DFT-r2SCAN gives a SbTa gate on a-Al$_2$O$_3$ (remark: a learned potential made the glass) a separated-electrode WF of 4.52 eV and an unrelaxed work of separation of 0.194 J/m^2.

vdW-DF2 gives Ga$_2$SnTe [I$\bar{4}$2d] (ε_[100] = -1.5%, uniaxial) an average volume per atom of 35 Å3/atom.

r2SCAN+rVV10 gives Sr$_5$Sn$_2$Bi$_2$ [Cmce] a Sr 4d partial density of states at the Fermi level per eV per Sr atom of 0.087, a Sn 5s partial density of states at the Fermi level per eV per Sn atom of 0.001, a Sn 5p partial density of states at the Fermi level per eV per Sn atom of 0.21, a Bi 6s partial density of states at the Fermi level per eV per Bi atom of 0.001 and a Bi 6p partial density of states at the Fermi level per eV per Bi atom of 0.32.

DFT-r2SCAN gives SrAg8In4 [I4/mmm] an imaginary part of the dielectric constant due to interband transitions at 0.5 eV of 86, an imaginary part of the dielectric constant due to interband transitions at 0.75 eV of 42, an imaginary part of the dielectric constant due to interband transitions at 1 eV of 40, an imaginary part of the dielectric constant due to interband transitions at 1.25 eV of 32, an imaginary part of the dielectric constant due to interband transitions at 1.5 eV of 26 and an imaginary part of the dielectric constant due to interband transitions at 2 eV of 13.

r2SCAN+U gives MnIn$_2$GaO$_6$ [P$\bar{6}$m2] a calculated minimum direct band gap of 1.09 eV.

r2SCAN shifted to the HSE06 gap predicts that Li$_3$CrH$_2$O$_2$ [Cmmm] has a refractive index at 589 nm for light polarized along a of 1.90, a refractive index along the b axis at 589 nm of 1.98 and a n$_c$(589 nm) of 2.00.

DFT-r2SCAN gives Sr$_5$Pt$_4$ [Pnma] a modulus of rigidity of 20.9 GPa, a Young's modulus of 53.6 GPa, a Poisson's ratio σ of 0.28, a density ρ of 8.07 g/cc, a bulk modulus B of 40.1 GPa and an A^U of 0.26.

optB88-vdW predicts that Zr$_2$MnIr$_2$CuAl$_2$ [Fmm2] (biaxially strained by +2.25% in the (100) plane) has a near-Fermi-level density of states (DOS, window half-width ≈ 0.4 eV) of 0.519 states/eV per atom.

DFT-HSE06 gives a $\mathrm{Cl_{O}}$ center in Ga$_3$AlO$_6$ [R$\bar{3}$] (18f site at (0.01, 0.7, 0.12)) a (+/0) charge transition level above the VBM of 5.27 eV and a (+/0) charge transition level below the CBM of 0.02 eV.

DFT-PBEsol predicts that TaNbAu$_8$ [Cmmm] has a wavenumber of the lowest-lying optical phonon at the Brillouin zone centre (negative if imaginary) of 52.48 cm^-1.

DFT-r2SCAN gives Ca$_2$Ni$_7$AlP$_3$ [I$\bar{4}$m2] a stiffness matrix element C$_{11}$ of 242 GPa, a stiffness matrix element C$_{12}$ of 57.0 GPa, a stiffness matrix element C$_{13}$ of 116 GPa, a stiffness matrix element C$_{33}$ of 216 GPa, a stiffness matrix element C$_{44}$ of 78.9 GPa and a stiffness matrix element C$_{66}$ of 35.5 GPa.

AM05 gives ZnCd$_4$S$_2$Se$_3$ [Imm2] (remark: doubtful: it includes the strain energy of another functional's geometry) a formation enthalpy of -0.6 eV atom⁻¹.

DFT-PBEsol predicts that a neutral Ga vacancy (site 3 of 3) in Ca2ZnGa4Al3 [P-4m2] (30-atom cell, from the pure elements) has a defect formation enthalpy ΔH$_f$ of 1.3 eV.

r2SCAN and r2SCAN+rVV10 predicts that Ba$_4$Se$_3$S [R$\bar{3}$m] has a highest infrared-active longitudinal optical mode frequency of 234 cm^-1.

r2SCAN+rVV10 gives glassy Hf$_{0.69}$Sc$_{0.16}$Ti$_{0.15}$O$_{1.92}$ (remark: a learned potential made the glass; this method failed its lab check; its conductivities tend to be low) a κ$_{AF}$ at 100 K of 0.405 W/m-K, a κ$_{AF}$ at 150 K of 0.575 W/m-K, a κ$_{AF}$ at 200 K of 0.707 W/m-K, a κ$_{AF}$ at 250 K of 0.803 W/m-K, a κ$_{AF}$ at 400 K of 0.959 W/m-K and a κ$_{AF}$ at 500 K of 1.01 W/m-K.

DFT-r2SCAN predicts that NbRhGe [F$\bar{4}$3m] (evaluated at temperature T = 600 K) has a κ$_L$ of 17 W/m-K, an isotope-pure lattice thermal conductivity (LTC) of 17 W/m-K, a lattice thermal conductivity at a crystallite size of 100 nm of 11 W/m-K, a lattice contribution to the thermal diffusivity of 7.2 mm²/s, an isochoric volumetric heat capacity of 2.33 MJ/(m³ K) and a C$_v$-weighted anharmonic phonon linewidth as % of frequency of 0.55.

DD-PBE0 gives rutile GeO2 [P42/mnm] a calculated width of the largest electronic gap close to E$_F$ of 4.472 eV and a calculated HOMO-LUMO energy gap ΔE$_{HL}$ of 4.472 eV. Measurements on it find a band gap of 4.68 eV (rutile).

DFT-HSE06 gives Hf$_2$IrPdSi$_2$ [Pmc2$_1$] a calculated VBM–CBM gap of 0.0 eV.

r2SCAN with HSE06 band edges predicts that N on Al's site in GaAlN2 [P3m1] has a ZPL energy for electron capture by the +1 charge state of 2.28 eV, a Franck–Condon relaxation energy on electron trapping by the +1 charge state of 0.77 eV, a mean phonon energy ħω for electron capture at q = +1 of 59 meV, a classical CC-diagram barrier to nonradiative electron trapping by a defect of charge +1 of 0.74 eV, a luminescence peak if a centre of charge +1 captures an electron radiatively of 1.51 eV and a FWHM at room temperature of the luminescence from electron capture by a centre of charge +1 of 0.56 eV.

r2SCAN with spin–orbit coupling gives Fe$_3$CoGa [Cm] a magnetocrystalline anisotropy coefficient of 0.22 MJ/m³, an E$_{MAE}$ of 0.021 meV per magnetic atom, a magnetic anisotropy field H$_K$ of 0.30 T, a κ (magnetic hardness) of 0.28, a theoretical limit of the magnetic energy product (BH)_max of 370 kJ/m³ and a spin magnetization of 1.85 T.

DFT-r2SCAN gives Rh2IrZn [P4/mmm] an imaginary part of the dielectric constant due to interband transitions at 3 eV of 17 and an imaginary part of the dielectric constant due to interband transitions at 5 eV of 5.9.

DFT-r2SCAN gives WPtAu [P4/nmm] an a-axis length of 2.793 Å, a c lattice constant of 12.46 Å, a density ρ of 19.68 g/cc, a mean nearest-neighbor separation of 2.734 Å and a shortest nearest-neighbor distance of 2.705 Å.

DFT-HSE06 predicts that CaEuB12O8N8 [C2] has a calculated VBM–CBM gap of 2.5 eV.

r2SCAN, harmonic predicts that Nb$_3$B$_4$ [Immm] has an upper limit of the r2SCAN phonon spectrum of 752 cm^-1, a lowest cell-doubling phonon frequency (r2SCAN, negative if imaginary) of 118 cm^-1, a ratio of the frequencies just above and just below the lowest phonon gap in r2SCAN (1 for a gapless spectrum) of 1.56 and a C$_V$ per unit volume at 298 K (r²SCAN, harmonic) of 2.745 MJ/(m³·K).